DFT results

We ran r²SCAN on Pt7I2Br12 [Cmce] and found that its total spin moment is 0.00 μB/formula unit.

We ran r²SCAN on VF3 [Imma] and found that its total spin moment is 2.0 μB/formula unit.

When V2CrS4Se2 [P3m1] is calculated with r2SCAN-L (remark: another spin order may be lower), the total spin moment is 1.82 μB/formula unit.

When KMgP3O9 [R3] is calculated with r²SCAN, the total spin moment is 0.00 μB/formula unit.

When IrNi3Ag4 [R3m] is calculated with r²SCAN (remark: another spin order may be lower), the total spin moment is 2.61 μB/formula unit.

We ran r²SCAN on Sc3VCr2CH [Fd-3m] and found that its total spin moment is 4.5 μB/formula unit.

We ran r²SCAN on GdNbO4 [I4_1/amd] (remark: other calculations of this phase find no net moment) and found that its total spin moment is 7.00 μB/formula unit.

We ran r²SCAN on BiPdO4 [Cmmm] and found that its total spin moment is 0.00 μB/formula unit.